1. film of amorphous Zn0.8La0.2O1.1 on GaN: dielectric-dependent PBE0 (remark: a learned potential made the glass) calculated Eg (insulator) 3.637 eV
2. film of amorphous Sr0.6Ta0.4O1.6 on MoS2 monolayer: dielectric-dependent PBE0 (remark: a learned potential made the glass; this method failed its lab check) calculated Eg (insulator) 6.162 eV
3. film of amorphous Ta0.7La0.3O1.6N0.4 on 4H-SiC: dielectric-dependent PBE0 (remark: a learned potential made the glass) calculated Eg (insulator) 4.250 eV
4. film of amorphous GaNbO4 on GaN: dielectric-dependent PBE0 (remark: a learned potential made the glass) calculated Eg (insulator) 5.633 eV
5. film of amorphous MgN0.26O0.61 on GaN: dielectric-dependent PBE0 (remark: a learned potential made the glass) calculated Eg (insulator) 3.254 eV
6. film of amorphous Hf0.9Ca0.1O1.9 on 4H-SiC: dielectric-dependent PBE0 (remark: a learned potential made the glass) calculated Eg (insulator) 6.236 eV
7. film of amorphous Al0.6Ti0.4O1.7 on 4H-SiC: dielectric-dependent PBE0 (remark: a learned potential made the glass) calculated Eg (insulator) 5.855 eV
8. film of amorphous Mg0.7Er0.3O1.15 on GaN: dielectric-dependent PBE0 (remark: a learned potential made the glass; 4f levels left out) calculated Eg (insulator) 5.670 eV
9. amorphous Zn0.6Y0.4O1.2 on monolayer WS2: dielectric-dependent PBE0 (remark: a learned potential made the glass; this method failed its lab check) calculated Eg (insulator) 4.194 eV
10. film of amorphous Ga0.8Al0.2O1.5 on 4H-SiC: dielectric-dependent PBE0 (remark: a learned potential made the glass) calculated Eg (insulator) 5.012 eV
11. film of amorphous Al0.9Sc0.1O1.09N0.27 on Si: dielectric-dependent PBE0 (remark: a learned potential made the glass; this method failed its lab check) calculated Eg (insulator) 5.985 eV
12. film of amorphous Hf0.6Y0.4O1.8 on 4H-SiC: dielectric-dependent PBE0 (remark: a learned potential made the glass) calculated Eg (insulator) 6.222 eV
13. film of amorphous Al0.8Sc0.2O1.5 on Ge: dielectric-dependent PBE0 (remark: a learned potential made the glass; this method failed its lab check) calculated Eg (insulator) 6.982 eV
14. film of amorphous Ca0.7Ti0.3O1.3 on GaN: dielectric-dependent PBE0 (remark: a learned potential made the glass) calculated Eg (insulator) 5.762 eV